First-principles data

We ran PET-OMAD-S (machine-learned potential) on CaAl3 (Fm-3m) and found that its stiffness matrix element C11 is 51.09 GPa, its stiffness matrix element C12 is 51.46 GPa and its stiffness matrix element C44 is 25.71 GPa.

We ran r²SCAN on CoPtAs (F-43m) (remark: doubtful: the cells may be in different spin or electronic states, so their differences needn't come from the stated change) and found that its stiffness matrix element C11 is 189.3 GPa and its stiffness matrix element C12 is 116.0 GPa.